First-principles data

At the DFT (PBEsol) level, RuSi2 [P4/mmm] shows a unit cell volume of 42.46 Å³ and a number of atoms in the cell of 3.

According to PET-OMAD-S (machine-learned potential), Sn₂Zn₂SeTe₃ [R3̄m, #166] has a unit cell volume (hexagonal axes, 24 atoms) of 604.7 Å³.

According to PET-OMat-S (machine-learned potential), LaZn2In [Fm-3m] has a unit cell volume of 363.0 Å³, a number of formula units Z of 4 and a volume per atom of 22.69 Å³.

At the r2SCAN+rVV10 level, YInW₂N₆ [Pmc2₁, #26] shows a unit cell volume of 243.4 Å³ and a number of formula units Z of 2.

According to r2SCAN+U+rVV10, CaAgMoCl₆ [P3̄1c, #163] has a unit cell volume (Z = 2) of 442.6 Å³.

According to PET-OMAD-S (machine-learned potential), BaS2 [I4/mcm] has a unit cell volume (Z = 4) of 319.2 Å³.

At the r2SCAN meta-GGA level, Ti₃CrPt₁₂ [P4/mmm, #123] shows a unit cell volume of 240.5 Å³, a number of atoms in the cell of 16 and a volume per atom of 15.03 Å³.

According to r2SCAN meta-GGA, Tl₄In₃GaC₆ [Pm, #6] has a unit cell volume of 248.9 Å³, a number of formula units Z of 1 and a volume per atom of 17.78 Å³.